We ran r²SCAN on TiPd$_{14}$Sn (P4/mmm) and found that its distance to the convex hull is 35 meV atom⁻¹, its atomization energy per atom is 4.38 eV per atom, its Fermi-level density of states is 0.87 per eV per atom, its unrenormalised electronic heat capacity coefficient is 32.8 mJ/(mol K²), its crystal density is 11.34 g/cm³ and its formation energy E$_f$ calculated with spin–orbit coupling (SOC) is -0.299 eV per atom.